First-principles data

compound & space group & case & method & remark & result \\
\hline
orthorhombic Cu$_2$SnSe$_2$S & Cmc2$_1$, orthorhombic & - & r2SCAN & - & reflectivity (450 nm) 27 %; reflectivity (550 nm) 28 %; reflectivity (633 nm) 35 %; reflectivity (650 nm) 36 % \\
tetragonal SrGaAlS$_4$ & P4/nbm, tetragonal & H$_\text{i}$ & HSE06 & - & (+1/-1) CTL above the VBM 2.65 eV; (+1/-1) CTL below the CBM 1.09 eV \\
monoclinic Ca$_4$Hf$_4$O$_{11}$ & Pm, monoclinic & (010)-oriented surface, terminated by a half layer of Ca$_2$O over 2 O & r2SCAN & - & out-of-plane displacement of outer oxygen atoms (positive away from the slab centre) -0.01 Å \\
tetragonal Ag$_4$HfSe$_4$ & I$\bar{4}$2m, tetragonal & - & r²SCAN+rVV10 & without LO-TO splitting & highest Γ-point phonon frequency 241 cm^-1 \\